First-principles data

Q: What does PBEsol give for Li3TaO4 [C2/m] (under biaxial strain of -2% in the (001) plane)?
A: The lattice constant a is 9.604 Å, the lattice constant b is 2.974 Å, the lattice constant c is 5.144 Å, the density is 6.127 g/cm³, the mean distance to the nearest neighbour is 1.992 Å and the shortest distance from Ta to its first shell of neighbours is 1.946 Å.

Q: What does r2SCAN give for Ta5AlGe2 [I4/mcm]?
A: The field gradient Vzz (Al) is 1.13 ×10²¹ V/m², the field gradient's asymmetry (Al) is 0.00, the quadrupole coupling size (Al) is 3.99 MHz, the highest NQR line (Al) is 1.20 MHz, the field gradient Vzz (Ge) is 7.86 ×10²¹ V/m² and the field gradient's asymmetry (Ge) is 0.53.

Task: estimate the WC result for CsCN [R3m].
Answer: formation energy -0.23 eV/atom
In the lab, CsCN (Pm-3m) shows a formation enthalpy of -27 kcal/mol (298 K).

Q: What does MS2 give for V2SiSb3 [P-4m2]?
A: The density of states within about 0.2 eV of the Fermi level is 0.433 states/eV per atom.

Task: estimate the r2SCAN result for NiReO4 [P2/c].
Answer: shear modulus 72 GPa and Young's modulus 190 GPa

Q: What does r2SCAN+U give for a (100) slab of Na3CoO3 [P-1] (top layer Na, then Na and 2 O)?
A: The moment within spheres of topmost atoms (Co) is 2.75 μB.

Q: What does r2SCAN give for Ba2La2MgTi3O12 [R-3m]?
A: The field gradient Vzz (Ba) is 4.25 ×10²¹ V/m², the field gradient's asymmetry (Ba) is 0.00, the quadrupole coupling size (Ba) is 24.3 MHz, the highest NQR line (Ba) is 12.1 MHz, the field gradient Vzz (La) is -6.95 ×10²¹ V/m² and the field gradient's asymmetry (La) is 0.00.

Task: estimate the r2SCAN result for Ba2Sr3Ca3 [Pmmm].
Answer: elastic constant (C11) 15.0 GPa, elastic constant (C12) 11.0 GPa, elastic constant (C13) 11.5 GPa, elastic constant (C22) 14.8 GPa, elastic constant (C23) 11.2 GPa and elastic constant (C33) 15.3 GPa

Task: estimate the r2SCAN+rVV10 and r2SCAN result for Sn4Se3S [Pm].
Answer: strongest infrared line 122 cm-1, strongest infrared line's intensity 1051 km/mol, total infrared intensity 3873 km/mol and highest polar longitudinal frequency 272 cm-1

Q: What does r2SCAN+rVV10 shifted to the HSE06 gap give for K4La3NpTe8 [R-3m]?
A: The refractive index at long wavelengths is 2.45, the electronic permittivity is 6.00, the refractive index at 589 nm is 2.80, the birefringence at long wavelengths is 0.205, the birefringence at 589 nm is 0.439 and the onset of direct absorption at 1 per μm is 1.93 eV.

Q: What does r2SCAN with HSE06 band edges give for a sulfur substitutional on fluorine in Ag2Zr(SeO3)2F2 [Cmce] (Wyckoff position 8f (0, 0.09, 0.12), chemical potentials set by the host's decomposition products) (remark: further charges may be stable)?
A: The formation energy with Fermi level in mid gap is 5.06 eV.

Task: estimate the r2SCAN+rVV10 result for HfSe5 [Cmcm].
Answer: volume 26.0 Å³/atom